Formula & Symmetry & Method & Result & expt. \\
\hline
Ga$_{3}$LaZn$_{4}$ & P4/mmm, #123 & r2SCAN & E above hull 14 meV/atom; cohesive energy (E$_{coh}$) 2.66 eV/atom; total density of states (TDOS) at E$_{F}$ 0.24 per eV per atom; bare Sommerfeld coefficient 4.48 mJ/(mol K²); mass density 6.83 g/cm3 & - \\
Pd$_{8}$RhV$_{2}$ & C2/m, #12 & r2SCAN & E above hull 81 meV/atom; cohesive energy (E$_{coh}$) 4.50 eV/atom; total density of states (TDOS) at E$_{F}$ 0.77 per eV per atom; bare Sommerfeld coefficient 19.9 mJ/(mol K²); mass density 10.95 g/cm3 & - \\
Tl4TeSe4 & C2/m & r2SCAN+rVV10 & E above hull 0.0 meV/atom; cohesive energy (E$_{coh}$) 2.86 eV/atom; total density of states (TDOS) at E$_{F}$ 0.007 per eV per atom; bare Sommerfeld coefficient 0.144 mJ/(mol K²); mass density 8.01 g/cm3; spin-orbit-corrected formation energy per atom -0.281 eV/atom & - \\
Rh2ZrSn & I4/mmm & r2SCAN & E above hull 4 meV/atom; cohesive energy (E$_{coh}$) 5.79 eV/atom; total density of states (TDOS) at E$_{F}$ 0.33 per eV per atom; bare Sommerfeld coefficient 3.16 mJ/(mol K²); mass density 10.2 g/cm3; spin-orbit-corrected formation energy per atom -0.834 eV/atom & - \\
Sc2PtCuAl4 & Amm2 & r2SCAN & E above hull 0.0 meV/atom; cohesive energy (E$_{coh}$) 4.77 eV/atom; total density of states (TDOS) at E$_{F}$ 0.28 per eV per atom; bare Sommerfeld coefficient 5.28 mJ/(mol K²); mass density 5.65 g/cm3; spin-orbit-corrected formation energy per atom -0.771 eV/atom & - \\
Mg$_{3}$PtRh$_{2}$Y$_{3}$ & P$\bar{6}$2m, #189 & r2SCAN & E above hull 8 meV/atom; cohesive energy (E$_{coh}$) 4.56 eV/atom; total density of states (TDOS) at E$_{F}$ 0.65 per eV per atom; bare Sommerfeld coefficient 13.86 mJ/(mol K²); mass density 6.58 g/cm3; spin-orbit-corrected formation energy per atom -0.767 eV/atom & - \\
CaLa$_{2}$Ni$_{9}$ & R$\bar{3}$m, #166 & r2SCAN & E above hull 21 meV/atom; cohesive energy (E$_{coh}$) 4.52 eV/atom; total density of states (TDOS) at E$_{F}$ 0.56 per eV per atom; bare Sommerfeld coefficient 15.8 mJ/(mol K²); mass density 7.94 g/cm3 & - \\
Nb$_{2}$Zn & P4$_{2}$/mnm, #136 & r2SCAN & E above hull 14 meV/atom; cohesive energy (E$_{coh}$) 4.89 eV/atom; total density of states (TDOS) at E$_{F}$ 0.81 per eV per atom; bare Sommerfeld coefficient 5.73 mJ/(mol K²); mass density 8.42 g/cm3 & - \\
In2Sn5Bi2 & C2/m & r2SCAN+rVV10 & E above hull 162 meV/atom; cohesive energy (E$_{coh}$) 2.94 eV/atom; total density of states (TDOS) at E$_{F}$ 0.46 per eV per atom; bare Sommerfeld coefficient 9.63 mJ/(mol K²); mass density 8.18 g/cm3; spin-orbit-corrected formation energy per atom 0.145 eV/atom & - \\
Ti4V2Zn3C3 & C2/c & r2SCAN & E above hull 39 meV/atom; cohesive energy (E$_{coh}$) 5.19 eV/atom; total density of states (TDOS) at E$_{F}$ 0.46 per eV per atom; bare Sommerfeld coefficient 13.0 mJ/(mol K²); mass density 5.61 g/cm3 & - \\
Y3RhGa3Sn2 & P-62m & r2SCAN & E above hull 44 meV/atom; cohesive energy (E$_{coh}$) 4.43 eV/atom; total density of states (TDOS) at E$_{F}$ 0.33 per eV per atom; bare Sommerfeld coefficient 7.11 mJ/(mol K²); mass density 6.91 g/cm3; spin-orbit-corrected formation energy per atom -0.783 eV/atom & - \\
AuSn & Cmcm, #63 & r2SCAN & E above hull 53 meV/atom; cohesive energy (E$_{coh}$) 3.42 eV/atom; total density of states (TDOS) at E$_{F}$ 0.43 per eV per atom; bare Sommerfeld coefficient 2.04 mJ/(mol K²); mass density 11.84 g/cm3; spin-orbit-corrected formation energy per atom -0.075 eV/atom & AuSn (NiAs type, P63/mmc): density = 11.6 g/cm³; AuSn (hexagonal, P63/mmc): formation enthalpy = -30.5 kJ/mol (298 K) \\
CaRhSr$_{3}$ & C222$_{1}$, #20 & r2SCAN+rVV10 & E above hull 31 meV/atom; cohesive energy (E$_{coh}$) 2.93 eV/atom; total density of states (TDOS) at E$_{F}$ 0.64 per eV per atom; bare Sommerfeld coefficient 7.55 mJ/(mol K²); mass density 3.26 g/cm3 & - \\
Ca3Pd9AuB2 & P-3m1 & r2SCAN & E above hull 94 meV/atom; cohesive energy (E$_{coh}$) 4.48 eV/atom; total density of states (TDOS) at E$_{F}$ 0.27 per eV per atom; bare Sommerfeld coefficient 9.6 mJ/(mol K²); mass density 8.16 g/cm3; spin-orbit-corrected formation energy per atom -0.550 eV/atom & - \\
Ti$_{3}$Zn$_{8}$Zr & P3m1, #156 & r2SCAN & E above hull 4 meV/atom; cohesive energy (E$_{coh}$) 2.94 eV/atom; total density of states (TDOS) at E$_{F}$ 0.49 per eV per atom; bare Sommerfeld coefficient 13.9 mJ/(mol K²); mass density 6.88 g/cm3 & - \\
AuGa$_{4}$NiY$_{2}$ & Amm2, #38 & r2SCAN & E above hull 49 meV/atom; cohesive energy (E$_{coh}$) 4.16 eV/atom; total density of states (TDOS) at E$_{F}$ 0.23 per eV per atom; bare Sommerfeld coefficient 4.40 mJ/(mol K²); mass density 8.21 g/cm3; spin-orbit-corrected formation energy per atom -0.708 eV/atom & - \\
Ga$_{6}$InY$_{12}$ & Im$\bar{3}$, #204 & r2SCAN & E above hull 107 meV/atom; cohesive energy (E$_{coh}$) 4.13 eV/atom; total density of states (TDOS) at E$_{F}$ 0.67 per eV per atom; bare Sommerfeld coefficient 29.8 mJ/(mol K²); mass density 5.14 g/cm3 & - \\
IrLa$_{8}$Pd$_{2}$ & C2/m, #12 & r2SCAN & E above hull 35 meV/atom; cohesive energy (E$_{coh}$) 4.73 eV/atom; total density of states (TDOS) at E$_{F}$ 0.90 per eV per atom; bare Sommerfeld coefficient 23.4 mJ/(mol K²); mass density 6.96 g/cm3; spin-orbit-corrected formation energy per atom -0.475 eV/atom & - \\
N$_{4}$Ti$_{3}$V$_{2}$ & C2/m, #12 & r2SCAN & E above hull 38 meV/atom; cohesive energy (E$_{coh}$) 6.35 eV/atom; total density of states (TDOS) at E$_{F}$ 0.24 per eV per atom; bare Sommerfeld coefficient 5.13 mJ/(mol K²); mass density 5.58 g/cm3 & - \\
Cu$_{2}$Mn$_{2}$P$_{4}$Sr$_{3}$ & P$\bar{3}$m1, #164 & r2SCAN & E above hull 8 meV/atom; cohesive energy (E$_{coh}$) 3.98 eV/atom; total density of states (TDOS) at E$_{F}$ 0.05 per eV per atom; bare Sommerfeld coefficient 1.3 mJ/(mol K²); mass density 4.51 g/cm3 & - \\
LaRhY$_{2}$ & Cmcm, #63 & r2SCAN & E above hull 41 meV/atom; cohesive energy (E$_{coh}$) 4.87 eV/atom; total density of states (TDOS) at E$_{F}$ 1.14 per eV per atom; bare Sommerfeld coefficient 10.76 mJ/(mol K²); mass density 6.02 g/cm3 & - \\
AsPt & P$\bar{3}$m1, #164 & r2SCAN & E above hull 54 meV/atom; cohesive energy (E$_{coh}$) 4.67 eV/atom; total density of states (TDOS) at E$_{F}$ 0.36 per eV per atom; bare Sommerfeld coefficient 1.68 mJ/(mol K²); mass density 11.56 g/cm3; spin-orbit-corrected formation energy per atom -0.376 eV/atom & - \\
Hf$_{2}$Ni$_{3}$Pt$_{3}$ & Pmmm, #47 & r2SCAN & E above hull 13 meV/atom; cohesive energy (E$_{coh}$) 6.31 eV/atom; total density of states (TDOS) at E$_{F}$ 0.14 per eV per atom; bare Sommerfeld coefficient 2.56 mJ/(mol K²); mass density 16.04 g/cm3; spin-orbit-corrected formation energy per atom -0.836 eV/atom & - \\
MgSc$_{4}$Se$_{5}$ & I4/m, #87 & r2SCAN & E above hull 64 meV/atom; cohesive energy (E$_{coh}$) 4.75 eV/atom; total density of states (TDOS) at E$_{F}$ 0.54 per eV per atom; bare Sommerfeld coefficient 12.8 mJ/(mol K²); mass density 4.88 g/cm3 & - \\
Ru$_{4}$Sc$_{3}$Ti & R$\bar{3}$m, #166 & r2SCAN & E above hull 9 meV/atom; cohesive energy (E$_{coh}$) 5.88 eV/atom; total density of states (TDOS) at E$_{F}$ 0.66 per eV per atom; bare Sommerfeld coefficient 12.48 mJ/(mol K²); mass density 7.74 g/cm3 & - \\
GaTh$_{2}$ & I4/mcm, #140 & r2SCAN & E above hull 0.0 meV/atom; cohesive energy (E$_{coh}$) 5.32 eV/atom; total density of states (TDOS) at E$_{F}$ 0.88 per eV per atom; bare Sommerfeld coefficient 6.21 mJ/(mol K²); mass density 10.65 g/cm3; spin-orbit-corrected formation energy per atom -0.425 eV/atom & - \\
Cl$_{9}$Cr$_{2}$Cs$_{3}$In & P$\bar{3}$m1, #164 & r2SCAN+U+rVV10 & E above hull 34 meV/atom; total density of states (TDOS) at E$_{F}$ 0.10 per eV per atom; bare Sommerfeld coefficient 3.3 mJ/(mol K²); mass density 3.85 g/cm3 & - \\
BPd$_{6}$Si$_{2}$ & P$\bar{6}$2m, #189 & r2SCAN & E above hull 57 meV/atom; cohesive energy (E$_{coh}$) 4.95 eV/atom; total density of states (TDOS) at E$_{F}$ 0.33 per eV per atom; bare Sommerfeld coefficient 6.93 mJ/(mol K²); mass density 9.88 g/cm3 & - \\
Sm$_{2}$Zn$_{17}$ & R$\bar{3}$m, #166 & r2SCAN & E above hull 0.0 meV/atom; total density of states (TDOS) at E$_{F}$ 0.20 per eV per atom; bare Sommerfeld coefficient 9.1 mJ/(mol K²); mass density 7.88 g/cm3 & - \\
Zr6CuSb2 & P-62m & r2SCAN & E above hull 0.0 meV/atom; cohesive energy (E$_{coh}$) 5.37 eV/atom; total density of states (TDOS) at E$_{F}$ 0.77 per eV per atom; bare Sommerfeld coefficient 16.29 mJ/(mol K²); mass density 7.28 g/cm3; spin-orbit-corrected formation energy per atom -0.580 eV/atom & - \\
AgCa$_{3}$Cu & P2$_{1}$/m, #11 & r2SCAN & E above hull 13 meV/atom; cohesive energy (E$_{coh}$) 2.77 eV/atom; total density of states (TDOS) at E$_{F}$ 0.62 per eV per atom; bare Sommerfeld coefficient 7.30 mJ/(mol K²); mass density 3.47 g/cm3 & - \\
CoNi$_{3}$Y$_{3}$ & C2/m, #12 & r2SCAN & E above hull 62 meV/atom; cohesive energy (E$_{coh}$) 4.70 eV/atom; total density of states (TDOS) at E$_{F}$ 0.64 per eV per atom; bare Sommerfeld coefficient 10.50 mJ/(mol K²); mass density 6.27 g/cm3 & - \\